[PBE] LaLu5Al2O12 (Cm): unit cell volume = 528.9 Å³, number of atoms in the cell = 40
[r2SCAN] SrLa2W2ReN9 (P-1): volume of the conventional unit cell (Z = 2) = 532.5 Å³